DFT results

compound	space group	case	method	remark	result
cubic CaAu₄Sn₁₂	Im-3	-	r2SCAN	-	volume per atom 26.2 Å^3/atom
monoclinic KMgPdCl₆	C2	-	r2SCAN+rVV10	-	maximum integrated spin magnetization within an atomic sphere 0.54 μ_B
rhombohedral MgMo₆S₈	R-3	-	r2SCAN	-	C11 87.6 GPa; C12 50.9 GPa; C13 55.6 GPa; C33 215 GPa; C44 23.9 GPa; C14 12.6 GPa
AlTaO4	Pbcn	interstitial Ta, in the growth that favours it most	r2SCAN with HSE06 band edges	further charges may be stable	formation energy at the VBM for charge state +2 -3.37 eV; formation energy at the VBM for charge state +1 0.35 eV; formation energy at the VBM for charge state 0 4.34 eV
monoclinic HfZrTa₄Mo₂C₆	Pm	biaxially strained by -0.75% in the (010) plane	r2SCAN+SOC	-	density of electronic states g(E) within roughly 0.4 eV on either side of the Fermi level 0.258 states/eV per atom
rhombohedral Ga₂AlB₂Sb₅	R3m	-	HSE06	-	volume per atom 24.4 Å^3/atom
monoclinic Cs₂Zn₂CrTe₄	C2/m	-	r2SCAN+rVV10	-	energy above the convex hull 26 meV/atom; cohesive energy Ec 2.87 eV/atom; mass density 5.33 g/cm3; ΔEf with SOC -0.788 eV/atom
rock-salt MgSe	Fm-3m	Mg and Se on each other's sites, charge: 0	r2SCAN	ends as another defect, in which an exchanged atom lies far from the site that it was given	formation energy of a pair of neighbouring anti-site defects 8.55 eV
beta-tellurium(VI) oxide	-	biaxially strained by -4.5% in the (11-20) plane	r2SCAN0+SOC	-	calculated direct band gap 4.710 eV
monoclinic CaGe(BO₃)₂	C2/c	-	r2SCAN	-	ΔHf -2.55 eV/atom
RbYS2	R-3m	N on S's site	r2SCAN+rVV10 with HSE06 band edges	-	emission bandwidth at 300 K for electron capture by a center of charge 0 0.51 eV
monoclinic NaCoZr₂F₁₁	C2/m	-	r2SCAN+U	-	magnitude of CQ(Co) 93.8 MHz; highest Co NQR frequency 19.9 MHz; principal EFG component Vzz at the Zr site 6.00 ×10²¹ V/m²; (Vxx − Vyy)/Vzz at the Zr site 0.89; magnitude of CQ(Zr) 25.5 MHz; highest Zr NQR frequency 6.88 MHz
trigonal Sn₃Ge₂S₁₀	P-3m1	-2.4% (0001) biaxial strain, out-of-plane dimension fixed	LDA	-	E_strain 14.54 meV/atom; mean in-plane normal stress in the tension-positive convention -4.935 GPa
V2SiO5	I41/amd	-	r2SCAN	-	net spin moment 0.50 μB per atom
V3O5F	P21	-	r2SCAN+U	-	DOS(EF) 0.032 per eV per atom
cubic TlAg₃MnSe₄	P-43m	-	r2SCAN+rVV10	-	DOS(EF) 0.42 per eV per atom
monoclinic Mg₂Ag₈Au	C2/m	-	r2SCAN	-	(ρλ)_max (worst transport axis) 11.6 ×10⁻¹⁶ Ω m²
Sc5Al2	R-3m	-	r2SCAN	-	orbital-resolved DOS at EF for Sc 3d (eV⁻¹ per Sc atom) 0.96; orbital-resolved DOS at EF for Al 3p (eV⁻¹ per Al atom) 0.28
Rb2ScPuS4	P2/m	-	r2SCAN+rVV10 shifted to the HSE06 gap	-	n(589 nm) nearly ⊥ ab 2.19; nb(589 nm) 2.48; refractive index at 589 nm in a direction 3° from the a axis 2.51
triclinic La₄Se₇S	P1	(001) facet	band alignment in G0W0 (on r2SCAN's bands)	-	G0W0 ionization potential of the most stable surface 5.66 eV; depth of the G0W0 quasiparticle conduction band edge below the vacuum level 4.87 eV
monoclinic Li₂Sr₂ZrS₅	C2/m	-	r2SCAN	-	principal EFG component Vzz at the Li site 0.133 ×10²¹ V/m²; (Vxx − Vyy)/Vzz at the Li site 0.76; magnitude of CQ(Li) 0.129 MHz; highest Li NQR frequency 0.070 MHz; principal EFG component Vzz at the Sr site 4.52 ×10²¹ V/m²; (Vxx − Vyy)/Vzz at the Sr site 0.25
tetragonal Rb₂RaBr₄	I-42d	-	HSE06	-	calculated electronic band gap 5.37 eV
trigonal Li₄Sr₃Mg₂Sb₂S₄	P-3m1	-	r2SCAN+rVV10	-	ΔHf -1.51 eV/atom
monoclinic YZrTaN₃	P2₁/m	-	HSE06	-	calculated Eg (with SOC) 0.00 eV